Calculated properties

| crystal | symmetry | functional | result |
|---|---|---|---|
| rhombohedral RbBiF₄ | R3̄m, #166 | SevenNet-l3i5 (machine-learned potential) | conventional cell volume (hexagonal axes) 340.0 Å³; number of atoms in the cell 18 |
| monoclinic Zn₃InAlN₄ | Pc, #7 | r²SCAN | conventional cell volume (Z = 8) 873.4 Å³ |
| monoclinic Hf₃Ga₂Al₄ | C2/m, #12 | r²SCAN | conventional cell volume (Z = 2) 316.8 Å³ |
| Ti6IrBi | Pm-3 | r2SCAN+SOC | conventional cell volume (Z = 1) 135.2 Å³ |
| T′-phase lanthanum cuprate | - | r2SCAN+SOC | conventional cell volume 201.0 Å³; number of atoms in the cell 14; volume per atom 14.36 Å³ |
| trigonal CaV₂As₂ | P3̄m1, #164 | SevenNet-0 (machine-learned potential) | conventional cell volume 97.06 Å³; number of atoms in the cell 5 |
| A15 Nb₃Pb | - | rVV10 | conventional cell volume 158.1 Å³; number of atoms in the cell 8 |
| tetragonal In₃PBi₂ | P4/mmm, #123 | PET-MAD-S 1.6 (machine-learned potential) | conventional cell volume 155.5 Å³; number of atoms in the cell 6 |
| cubic potassium antimonide | - | MS2 | conventional cell volume 603.4 Å³; number of formula units Z 4 |
| rhombohedral Rh₂CoCuAl₄ | R3̄m, #166 | GGA-PBEsol | conventional cell volume (hexagonal axes, 24 atoms) 304.9 Å³; volume per atom 12.70 Å³ |
| tetragonal BaIrPtAs₂ | I4̄m2, #119 | r²SCAN | conventional cell volume (Z = 2) 217.3 Å³; volume per atom 21.73 Å³ |
| Heusler Rh₂MnGe | Fm3̄m, #225 | OFR2 | conventional cell volume (16 atoms) 215.4 Å³ |
| rhombohedral AlGa₄As₅ | R3m, #160 | r²SCAN | conventional cell volume (hexagonal axes) 683.4 Å³; number of formula units Z 3; volume per atom 22.78 Å³ |
| tetragonal Co₂NiIn | I4/mmm, #139 | PET-OMat-S (machine-learned potential) | conventional cell volume 105.0 Å³; number of atoms in the cell 8 |
| cubic Rb₂LiPuF₆ | Fm3̄m, #225 | r2SCAN+U | conventional cell volume 658.4 Å³; number of formula units Z 4 |
| rhombohedral K₄SeBr₂ | R3̄m, #166 | r2SCAN+rVV10 | conventional cell volume (hexagonal axes, 21 atoms) 757.5 Å³; volume per atom 36.07 Å³ |
| monoclinic CaLaO₂I | P2₁/m, #11 | r2SCAN+rVV10 | conventional cell volume 239.7 Å³; number of formula units Z 2; volume per atom 23.97 Å³ |
| orthorhombic AgAuIn₂ | Amm2, #38 | r2SCAN+SOC | conventional cell volume 167.7 Å³; number of atoms in the cell 8 |
| stannite Ag₂ZnSiSe₄ | - | GGA-PBEsol | conventional cell volume (16 atoms) 376.3 Å³ |
| rhombohedral Sr₃LuInO₆ | R3̄c, #167 | r²SCAN | conventional cell volume (hexagonal axes) 988.0 Å³; number of formula units Z 6; volume per atom 14.97 Å³ |
| PbU2O4Cl4 | P21/m | r2SCAN+rVV10 | conventional cell volume 957.0 Å³; number of atoms in the cell 44 |
| monoclinic SrCaPb₂TeS₃ | Pm, #6 | r²SCAN | conventional cell volume (8 atoms) 229.6 Å³; volume per atom 28.70 Å³ |
| monoclinic Rb₂Lu₂Ti₃O₁₀ | Pc, #7 | r²SCAN | conventional cell volume (34 atoms) 446.4 Å³ |
| orthorhombic IrNiSi₂ | Pmn2₁, #31 | GGA-PBEsol | conventional cell volume (8 atoms) 105.2 Å³ |
| monoclinic Er₂Zr₂O₇ | C2/m, #12 | r²SCAN | conventional cell volume 356.4 Å³; number of formula units Z 2 |
| PbFe2TiO6 | R3 | GGA-PBEsol | conventional cell volume (hexagonal axes) 335.7 Å³; number of formula units Z 3 |
| cubic GaS (gallium(II) sulfide) | Fm3̄m, #225 | LDA | conventional cell volume 138.5 Å³; number of formula units Z 4 |
| orthorhombic Pb₂ZrTiO₆ (PZT 50/50) | Pmm2, #25 | GGA-PBEsol | conventional cell volume 135.6 Å³; number of atoms in the cell 10 |
| SrTiO3 | R-3c | r²SCAN | conventional cell volume (hexagonal axes, 30 atoms) 357.6 Å³; volume per atom 11.92 Å³ |
| monoclinic Li₂Al | C2/m, #12 | GGA-PBEsol | conventional cell volume 200.1 Å³; number of atoms in the cell 12 |
| orthorhombic Sn₂GeSiO₈ | Imm2, #44 | r²SCAN | conventional cell volume 247.7 Å³; number of formula units Z 2 |
| Ag2CdSiS4 | Pc | r²SCAN | conventional cell volume 356.8 Å³; number of formula units Z 2 |